Computed values

Compound	Symmetry	Functional	Result
monoclinic Pb3S2I2	C2/m	r²SCAN+SOC	cell volume V (Z = 2) 501.0 Å³; volume per atom 35.79 Å³
monoclinic Ca5N2S2	C2/m	vdW-DF3-opt2	cell volume V 366.0 Å³; number of atoms in the cell 18; volume per atom 20.33 Å³
tetragonal Ti3Cu2Al	P4/mmm	PET-OMat-S (machine-learned potential)	unit cell volume (6 atoms) 89.88 Å³
LiMg4GaO6	Fmmm	HSE06	unit cell volume (Z = 8) 872.6 Å³
tetragonal ordered SrZr0.5Ti0.5O3	P4/mmm	PBE	unit cell volume (10 atoms) 133.4 Å³; volume per atom 13.34 Å³
monoclinic SiSn	Cm	PBE	volume of the conventional unit cell 332.9 Å³; number of formula units Z 6
monoclinic Zn6Te5Se	C2/m	SevenNet-0 (machine-learned potential)	conventional cell volume 557.7 Å³; number of atoms in the cell 24; volume per atom 23.24 Å³
BaSn	Cmcm	PBEsol	volume of the conventional unit cell (Z = 4) 304.5 Å³; volume per atom 38.06 Å³
monoclinic magnesium antimonide	C2/m	PBEsol	unit cell volume 258.2 Å³; number of formula units Z 2
orthorhombic Y2Zn2O5	Pbcn	r2SCAN	unit cell volume (36 atoms) 483.5 Å³
tetragonal Ni3Au2Zn3	P-4m2	PBEsol	cell volume V 104.2 Å³; number of atoms in the cell 8
tetragonal Ti4Au4N3	P4/mmm	r2SCAN	unit-cell volume 153.3 Å³; number of formula units Z 1